Simulation summary

PBEsol run on ordered Ga0.4Al0.6As0.6Sb0.4 (No. 44) finished: lowest optical phonon at the zone centre (negative if imaginary) = 48.62 cm⁻¹
HSE06 run on yttrium lanthanum silicide YLaSi2 (No. 38) finished: lowest optical phonon at the zone centre (negative if imaginary) = 135.3 cm⁻¹
HSE06 run on L12 Rh3Zr, +3.6% biaxial strain in the (111) plane, other dimensions held finished: lowest optical phonon at the zone centre (negative if imaginary) = 129.3 cm⁻¹
rVV10 run on calcium manganese oxide CaMn2O8 (No. 164) finished: lowest optical phonon at the zone centre (negative if imaginary) = 51.90 cm⁻¹
HSE06 run on V-Ir-Pt compound V3IrPt2 (No. 12) finished: lowest optical phonon at the zone centre (negative if imaginary) = 80.75 cm⁻¹
PET-OMat-S (machine-learned potential) run on Mg-Au-Sn compound Mg2AuSn (No. 123) finished: lowest optical phonon at the zone centre (negative if imaginary) = 43.90 cm⁻¹
PBEsol run on ordered GaP0.5Sb0.5 (No. 160), -2.4% biaxial strain in the (0001) plane finished: lowest optical phonon at the zone centre (negative if imaginary) = 35.97 cm⁻¹
HISS run on CdPb3Se3Te (R3m) finished: lowest optical phonon at the zone centre (negative if imaginary) = 36.55 cm⁻¹
SevenNet-l3i5 (machine-learned potential) run on strontium hafnium iron oxide Sr3HfFe2O9 (No. 123) finished: lowest optical phonon at the zone centre (negative if imaginary) = 62.93 cm⁻¹
PET-OMat-S (machine-learned potential) run on Mn2Ca2Ge2C (No. 12) finished: lowest optical phonon at the zone centre (negative if imaginary) = 116.5 cm⁻¹
PET-OMat-S (machine-learned potential) run on Y-Zr-Al compound YZrAl4 (No. 216) finished: lowest optical phonon at the zone centre (negative if imaginary) = 153.1 cm⁻¹
r²SCAN run on ScGa2 (Cmcm) finished: lowest optical phonon at the zone centre (negative if imaginary) = 42.99 cm⁻¹
LDA run on Sb2STeSe (No. 10) finished: lowest optical phonon at the zone centre (negative if imaginary) = 51.50 cm⁻¹
PET-OMAD-S+D3(BJ) (machine-learned potential) run on rhombohedral Bi2Se3 (R-3m), -4.5% uniaxial strain along [0001], other dimensions held finished: lowest optical phonon at the zone centre (negative if imaginary) = 50.33 cm⁻¹
r²SCAN+D3(BJ) run on francium potassium bromide FrKBr2 (No. 166), on the lattice of FrKCl2 finished: lowest optical phonon at the zone centre (negative if imaginary) = 67.90 cm⁻¹, mean electronic relative permittivity = 2.768, long-wavelength refractive index (mean over directions) = 1.664, birefringence (extraordinary less ordinary index) = 0.017
HSE06+D3 run on 3R-MoSe2 (R3m), +0.5% uniaxial strain along [1-100] finished: lowest optical phonon at the zone centre (negative if imaginary) = 177.5 cm⁻¹